Computed values

* Pd2RhSc6 [Immm, No. 71]: r2SCAN states at the Fermi level per eV per atom of its element (Sc 3d) 0.87, states at the Fermi level per eV per atom of its element (Rh 4d) 0.17, states at the Fermi level per eV per atom of its element (Pd 4d) 0.10
* CrV11 [Cmmm, No. 65]: r2SCAN states at the Fermi level per eV per atom of its element (V 3d) 1.18, states at the Fermi level per eV per atom of its element (Cr 3d) 0.84
* CoMnSi [P-62m, No. 189]: r2SCAN states at the Fermi level per eV per atom of its element (Mn 3d) 0.36, states at the Fermi level per eV per atom of its element (Co 3d) 0.94, states at the Fermi level per eV per atom of its element (Si 3p) 0.14
* CoNb4S8 [P63/mmc]: r2SCAN states at the Fermi level per eV per atom of its element (Co 3d) 0.28, states at the Fermi level per eV per atom of its element (Nb 4d) 0.69, states at the Fermi level per eV per atom of its element (S 3p) 0.12
* Zr4PdGe [P4/mcc]: r2SCAN states at the Fermi level per eV per atom of its element (Zr 4d) 0.82, states at the Fermi level per eV per atom of its element (Pd 4d) 0.13, states at the Fermi level per eV per atom of its element (Ge 4s) 0.016, states at the Fermi level per eV per atom of its element (Ge 4p) 0.13
* Mg3Zn4Ga2 [C2/m]: r2SCAN states at the Fermi level per eV per atom of its element (Zn 3d) 0.008, states at the Fermi level per eV per atom of its element (Ga 4s) 0.037, states at the Fermi level per eV per atom of its element (Ga 4p) 0.52
* Pd5SrP2 [Immm, No. 71]: r2SCAN states at the Fermi level per eV per atom of its element (Sr 4d) 0.44, states at the Fermi level per eV per atom of its element (Pd 4d) 0.53, states at the Fermi level per eV per atom of its element (P 3p) 0.79
* CuPt2Ti [Pmmn, No. 59]: r2SCAN states at the Fermi level per eV per atom of its element (Ti 3d) 0.74, states at the Fermi level per eV per atom of its element (Pt 5d) 0.18, states at the Fermi level per eV per atom of its element (Cu 3d) 0.11
* Sc4Ag3Ga2 [C2/m]: r2SCAN states at the Fermi level per eV per atom of its element (Sc 3d) 1.07, states at the Fermi level per eV per atom of its element (Ag 4d) 0.065, states at the Fermi level per eV per atom of its element (Ga 4s) 0.018, states at the Fermi level per eV per atom of its element (Ga 4p) 0.31
* LaRh4In6 [I-42m]: r2SCAN states at the Fermi level per eV per atom of its element (La 5d) 0.50, states at the Fermi level per eV per atom of its element (La 4f) 0.12, states at the Fermi level per eV per atom of its element (Rh 4d) 0.42, states at the Fermi level per eV per atom of its element (In 5s) 0.044, states at the Fermi level per eV per atom of its element (In 5p) 0.48
* CuIrScY [F-43m, No. 216]: r2SCAN states at the Fermi level per eV per atom of its element (Y 4d) 0.59, states at the Fermi level per eV per atom of its element (Sc 3d) 0.58, states at the Fermi level per eV per atom of its element (Ir 5d) 0.36, states at the Fermi level per eV per atom of its element (Cu 3d) 0.12
* CuCoZr4P2 [Pm, No. 6]: r2SCAN states at the Fermi level per eV per atom of its element (Zr 4d) 0.72, states at the Fermi level per eV per atom of its element (Co 3d) 0.60, states at the Fermi level per eV per atom of its element (Cu 3d) 0.13, states at the Fermi level per eV per atom of its element (P 3p) 0.076